DFT results

| Formula | Space group | Case | Method | Formation energy per atom [eV atom⁻¹] | experiment |
|---|---|---|---|---|---|
| trigonal VTaBa₃O₈ | P3̄, no. 147 | - | r2SCAN | -3.21 | - |
| hexagonal Zn₃Li₄Na₃Cl₁₃ | P6₃, no. 173 | - | PBEsol | -1.58 | - |
| trigonal NbNi₂KO₆ | P312, no. 149 | - | r2SCAN+rVV10 | -1.83 | - |
| trigonal IrLiS₂ | P3̄m1, no. 164 | - | r2SCAN | -0.89 | - |
| beta-CsSiH₃ | - | - | r2SCAN+rVV10 | -0.22 | - |
| tetragonal Pd₂Sr₃ | P4/mbm, no. 127 | - | r2SCAN | -0.50 | - |
| rhombohedral Al₃Pd₂Ru₂Sc | R3m, no. 160 | - | r2SCAN | -0.85 | - |
| monoclinic TaB₃ | C2/m, no. 12 | - | r2SCAN | -0.47 | - |
| orthorhombic Fe₄SrBaO₈ | Cmc2₁, no. 36 | - | r2SCAN | -2.17 | - |
| orthorhombic PtK₂Te | Cmcm, no. 63 | - | r2SCAN+rVV10 | -0.73 | - |
| cooperite (PtS) | - | - | HSE06 | -0.62 | formation enthalpy -81.6 kJ/mol, or -0.423 eV/atom (cooperite) |
| cubic AlBeCoTi | F4̄3m, no. 216 | - | r2SCAN | -0.44 | - |
| tetragonal Ru₂TaTi | P4/mmm, no. 123 | - | r2SCAN | -0.61 | - |
| tetragonal Al₂TiTa | P4/mmm, no. 123 | 1/1 SL | r2SCAN | -0.37 | - |
| cubic Bi₄Hg₃Ba₃ | I4̄3d, no. 220 | - | PBE | -0.61 | - |
| tetragonal SnCdPt | P4/nmm, no. 129 | - | r2SCAN | -0.41 | - |
| alpha-BiI | C2/m, no. 12 | - | r2SCAN+D4 | -0.34 | - |
| Ni3Cu | P4/nmm | - | r2SCAN | 0.01 | - |
| Ni6Mn3Se4S4 | R3m | - | PBE | -0.39 | - |
| TaNb3V2N6 | P3m1 | - | r2SCAN | -1.32 | - |
| ZrVB2 | P4/mmm | - | LDA | -0.24 | - |
| trigonal RuTiCN | P3m1, no. 156 | - | PET-OMat-S (machine-learned potential) | -0.20 | - |
| Sn3RuMoO4 | R3m | - | PBE | -1.13 | - |
| rhombohedral IrK₂Se₆ | R3̄, no. 148 | - | r2SCAN+rVV10 | -0.65 | - |